DFT results

Task: estimate the r2SCAN+rVV10 result for Ta₄CTe₈ [Pbam].
Answer: worst-axis resistivity scaling figure of merit ρ0 × λ 245 ×10⁻¹⁶ Ω m²

Q: What does r²SCAN give for TaV₂Sn [P4/mmm]?
A: The worst-axis resistivity scaling figure of merit ρ0 × λ is 15.8 ×10⁻¹⁶ Ω m².